First-principles data

Task: estimate the r²SCAN+rVV10 result for the chromium tin sulfide CrSnS3 (space group P21/m).
Answer: single-layer electron affinity 5.47 eV, out-of-plane distance between a layer's outermost nuclei 5.93 angstrom, center-to-center distance between adjacent layers in the bulk 8.72 angstrom and closest interlayer contact distance 3.68 angstrom

Q: What does r²SCAN+rVV10 give for Sb2O3 (space group C2/m)?
A: The single-layer electron affinity is 1.67 eV, the out-of-plane distance between a layer's outermost nuclei is 2.06 angstrom, the center-to-center distance between adjacent layers in the bulk is 4.38 angstrom and the closest interlayer contact distance is 3.62 angstrom.